Calculated properties

Crystal, Symmetry, System, Theory, Result
moncheite (PtTe2), -, ε_biax = -2.4% in the (0001) plane, HSE06, lowest Γ-point phonon frequency excluding acoustic modes (imaginary reported as negative) 133.1 cm⁻¹
MgZn3S2Se2, R3m, -1% [0001] uniaxial strain, PBEsol, "lowest Γ-point phonon frequency excluding acoustic modes (imaginary reported as negative) 43.09 cm⁻¹; average high-frequency dielectric constant 6.099; n_avg (long-wavelength limit, mean over directions) 2.470; optical birefringence (extraordinary minus ordinary) -0.028"